Simulation summary

Ag2Ga2GeO6 (C2/m), at 12 GPa
functional: DFT (PBEsol)
lowest ω_opt(Γ) (< 0 if imaginary): 47.46 cm-1

LiMoOsAl (F-43m), +1.2% biaxial strain in the (001) plane
functional: r2SCAN meta-GGA
lowest ω_opt(Γ) (< 0 if imaginary): 176.8 cm-1

orthorhombic Al2B3N5 (No. 44), under 9 GPa pressure
functional: DFT (PBEsol)
lowest ω_opt(Γ) (< 0 if imaginary): 244.2 cm-1
lattice thermal conductivity at 300 K, averaged over x, y and z: 129.7 W/m·K
average lattice thermal conductivity of the isotopically pure crystal at 300 K: 134.9 W/m·K

tetragonal Sr4BaS5 (No. 139), in the unit cell of Sr4PbS5
functional: DFT (PBEsol)
lowest ω_opt(Γ) (< 0 if imaginary): 45.34 cm-1
average high-frequency dielectric constant: 5.015
long-wavelength index of refraction (isotropic average): 2.240
birefringence n∥ − n⊥ relative to the optic axis: -0.004

orthorhombic PtAu5 (No. 65), -2.4% isotropic strain within the (100) plane
functional: EAM (force field)
lowest ω_opt(Γ) (< 0 if imaginary): -27.65 cm-1

In3AlP4 (I-42m), on the lattice of In3AlAs4
functional: DFT (PBEsol)
lowest ω_opt(Γ) (< 0 if imaginary): 78.15 cm-1

Mg4Cd2Te3S3 (P1)
functional: r2SCAN meta-GGA
lowest ω_opt(Γ) (< 0 if imaginary): 40.26 cm-1
average high-frequency dielectric constant: 5.066
long-wavelength index of refraction (isotropic average): 2.251

tetragonal Y3CoO (No. 127)
functional: PET-OMat-S (machine-learned potential)
lowest ω_opt(Γ) (< 0 if imaginary): 87.04 cm-1

TaIrPtNi (I-4m2)
functional: r2SCAN meta-GGA
lowest ω_opt(Γ) (< 0 if imaginary): 115.9 cm-1

rhombohedral CaZn2WO6 (No. 146)
functional: MACE-MPA-0+D3(BJ) (machine-learned potential)
lowest ω_opt(Γ) (< 0 if imaginary): 69.90 cm-1

cubic Ba2LaFeO6 (No. 225)
functional: DFT (PBEsol)
remark: not the ground state; doubtful: two programs disagree under PBEsol
lowest ω_opt(Γ) (< 0 if imaginary): -26.75 cm-1

trigonal SiGe (No. 156), under 3 GPa pressure
functional: B3LYP
lowest ω_opt(Γ) (< 0 if imaginary): 63.93 cm-1

tetragonal ZrSnO4 (No. 141)
functional: DFT (PBEsol)
lowest ω_opt(Γ) (< 0 if imaginary): 43.89 cm-1

tetragonal Mg2ZrIn (No. 123)
functional: r2SCAN meta-GGA
lowest ω_opt(Γ) (< 0 if imaginary): 90.20 cm-1

stannite Cu2HgGeS4 (I-42m)
functional: DFT (PBEsol)
lowest ω_opt(Γ) (< 0 if imaginary): 44.63 cm-1
lattice thermal conductivity at 300 K, averaged over x, y and z: 2.408 W/m·K
basal-plane (⊥ c) lattice thermal conductivity at T = 300 K: 2.701 W/m·K
average lattice thermal conductivity of the isotopically pure crystal at 300 K: 2.428 W/m·K

MnFePt2 (I-4m2)
functional: HSE06 hybrid DFT
lowest ω_opt(Γ) (< 0 if imaginary): 109.2 cm-1